r2SCAN shifted to the HSE06 gap run on PrAlO3 (space group Pm-3m) finished: onset of direct absorption at 10 per μm = 6.19 eV, direct absorption at 589 nm = 0.00 per μm, efficiency of an ideal solar cell 0.5 μm thick by direct absorption = 0.0 %
PBEsol+DMFT run on CoGaGe (space group P4/nmm), -1.2% biaxial strain in the (001) plane finished: largest lasting moment of a d shell in the paramagnet = 0.262 μB, largest instantaneous moment of a d shell = 1.369 μB, mass enhancement of the quasiparticles = 1.447
r2SCAN+rVV10 with HSE06 band edges run on cadmium sulfide (110) (F-43m)/sodium bromide (110) (Fm-3m) heterojunction, coincidence cell 2 finished: valence offset (film less substrate) = 1.09 eV, conduction offset (film less substrate) = -2.13 eV
DFT (r2SCAN) run on Sc2MnRh9 (space group P4/mmm, tetragonal) finished: volume = 14 Å³/atom